{"formula": "Sc6Sn2ON", "sg": "Fm-3m, No. 225", "case": "Mössbauer hyperfine parameters of 119Sn", "xc": "DFT (r2SCAN)", "Sn Mössbauer isomer shift with respect to CaSnO3 or SnO2 [mm/s]": 1.55, "quadrupole splitting (QS) at the Sn site [mm/s]": 0.00}